Computed values

Compound	Space group	Functional	Result
LiBaAgSiS4	I-4	r2SCAN + spin-orbit coupling	valence-band spin-splitting energy 0.00 meV; spin splitting of the conduction band 0.00 meV
ScCuSe2	Pnma, No. 62	r2SCAN + spin-orbit coupling	valence-band spin-splitting energy 0.00 meV; linear spin-splitting coefficient for holes 0.00 eV Å; spin splitting of the conduction band 0.00 meV; spin-splitting parameter α of the conduction band 0.00 eV Å